DFT results

HSE06 with spin–orbit coupling run on triclinic rhenium ditelluride (space group P-1), electron carriers finished: peak thermoelectric power factor per relaxation time at 300 K = 10 ×10¹⁰ W/(m K² s), peak thermoelectric power factor per relaxation time at 600 K = 20 ×10¹⁰ W/(m K² s), peak thermoelectric power factor per relaxation time at 900 K = 25 ×10¹⁰ W/(m K² s)
r2SCAN run on monoclinic Sc5Se2 (space group C2/c) finished: bulk elastic modulus = 70 GPa
DD-RSH-CAM run on tetragonal lutetium tantalate (space group I41/a), point defect W(Ta) finished: E(+/0) - E_VBM = 4.39 eV, E_CBM - E(+/0) = 2.85 eV, E(0/-) - E_VBM = 5.00 eV, E_CBM - E(0/-) = 2.23 eV
r2SCAN run on orthorhombic ScTi4N5 (space group Immm), isolated Cu impurity finished: solution energy of Cu = 1.64 eV, solution enthalpy ΔH_sol of Cu at the solid solubility limit = 1.64 eV, Cu-induced volume change per dopant atom = 1.1 Å3, heat of solution at saturation minus that from the element = 0.00 eV
r2SCAN run on trigonal IrCo5Ni4 (space group P3m1), at 2.5 GPa finished: density of states within about 0.2 eV of the Fermi energy = 0.833 states/eV per atom, spin polarization near the Fermi level = -57.75 %, maximum site-projected spin moment = 1.959 μ_B
r²SCAN with spin–orbit coupling run on Ba2DyNbO6 (space group Fm-3m), holes finished: thermopower at 900 K for a doping level of 1e+18 cm⁻³ = 860 uV/K, thermopower at 900 K for a doping level of 1e+19 cm⁻³ = 662 uV/K, thermopower at 900 K for a doping level of 1e+20 cm⁻³ = 463 uV/K, thermopower at 900 K for a doping level of 1e+21 cm⁻³ = 266 uV/K
r²SCAN+SOC run on orthorhombic Ta2Au3 (space group Fmmm) finished: density of states within about 0.4 eV of the Fermi energy = 0.611 states/eV per atom
HSE06 run on hexagonal HfCuSn (space group P-6m2) finished: density of states within about 0.2 eV of the Fermi energy = 0.307 states/eV per atom, Voigt–Reuss–Hill shear modulus = 66.39 GPa, modulus of elasticity (Hill average) = 167.9 GPa, elastic modulus C11 = 211.5 GPa, elastic modulus C12 = 88.22 GPa, elastic modulus C13 = 74.52 GPa
r²SCAN with HSE06 band edges run on 21R-silicon carbide (space group R3m), point defect V(Si), Wyckoff 3a (0, 0, 0.62), at the chemical potential limit that most favors the defect finished: formation energy at the VBM for charge state +2 = 3.17 eV, formation energy at the VBM for charge state +1 = 4.67 eV, formation energy at the VBM for charge state 0 = 6.71 eV, formation energy at the VBM for charge state -1 = 8.22 eV, formation energy at the VBM for charge state -2 = 10.68 eV, formation energy at the VBM for charge state -3 = 13.70 eV
r2SCAN run on orthorhombic Zr4ON3 (space group Cmmm) finished: electrical resistivity due to phonon scattering at 300 K in the direction of highest conductivity (r²SCAN plus any spin-orbit coupling correction) = 20.64 μΩ-cm
r2SCAN run on orthorhombic HfZn (space group Cmcm), slab: large (remark: −2.72 eV and −1.72 eV on other faces) finished: F adsorption energy (r2SCAN) = -2.56 eV
r2SCAN run on hexagonal LuOs2 (space group P63/mmc) finished: volume-normalized absorption cross section of a small nanosphere in water (400–700 nm) = 11 μm²/μm³, volume-normalized absorption cross section of a small nanosphere in water (700–1350 nm) = 3.8 μm²/μm³
HSE06+BSE run on rhombohedral MgB2GeO6 (space group R-3) finished: electron–hole binding energy of the lowest direct excitonic state = 0.844 eV, lowest bright exciton energy = 6.004 eV, strong-absorption edge at α = 10 × 10⁴ cm⁻¹ = 5.872 eV, 589 nm reflectivity = 8.658 %, index of refraction n for 589 nm light = 1.834
r2SCAN run on Zr3ZnIn (space group P21/m) finished: unscreened free-electron (Drude) plasma energy = 2.22 eV, minimum unscreened plasma energy over polarizations = 1.79 eV, lowest plasmon energy ħω_pl = 14.44 eV, solar absorptance of an opaque sample = 44 %, luminous transmittance of a 10 nm thick film = 23 %, spectral width of the indefinite-permittivity range = 0.00 eV
r2SCAN run on ScCrPd14 (space group P4/mmm) finished: enthalpy of formation = -0.3 eV atom⁻¹
r²SCAN+rVV10 run on tetragonal La4SnSb2 (space group I-42d) finished: perceptual lightness L* = 67, CIELAB a* = -2, colour coordinate b* = -6, colour coordinate C* (CIELAB) = 6
the study of adsorption in HSE06 (starting from r²SCAN's structures) run on Ti8C4N3 (space group C2/m), (001) surface finished: adsorption energy E_ads of O at the HSE06 level = -2.762 eV
PBEsol run on triclinic Mg2Ga2Sn3 (space group P-1), lattice fixed to that of In2Ga2Sn3 finished: mean nearest-neighbour distance = 2.941 Å, avg. NN distance at the Mg site (9 neighbors) = 3.171 Å
r2SCAN run on YMgTiS4 (space group Imma) finished: separation of the two highest valence bands in the VBM spin channel = 1.62 eV
r²SCAN+rVV10 with HSE06 band edges run on HfO2(010) (Pbca) grown on GeSb2Te4(0001) finished: valence band discontinuity ΔEv (positive if higher in HfO2) = -3.51 eV
r²SCAN+rVV10 run on melt-quenched amorphous GeTeSe (atomic ratio Ge:Te:Se = 5:79:16) (remark: a learned potential made the glass) finished: volumetric mass density = 5.462 g cm⁻³, modulus of elasticity in tension = 17.1 GPa, average coordination number = 2.24, bond length (mean) = 2.724 Å, energy of formation from the elements = 0.0857 eV atom⁻¹
r2SCAN run on V5Mo2 (space group C2/m), (001) surface, ending in half a plane of V over V, Mo, V, V and Mo finished: direction-averaged surface stress (tensile positive) = 2.1 N/m
LC-ωPBE run on monoclinic Y2C3N6 (space group C2/m), (001) in-plane biaxial strain of +1.2% finished: volume = 13 Å³ per atom
r2SCAN run on tetragonal BaPtSn2Ge (space group I4mm) finished: bulk elastic modulus = 72 GPa